{"formula": "C7H7ClN2S", "sg": "P-1", "case": "at 2 GPa", "xc": "r2SCAN+D3(BJ)", "remark": "doubtful", "hole eff. mass (directional harmonic avg.) [m_0]": 2.358}